formula & symmetry & functional & unit cell volume [Å³] & number of atoms in the cell \\
\hline
TaIr4Al5 intermetallic & P4/mmm & PBEsol & 139.5 & 10 \\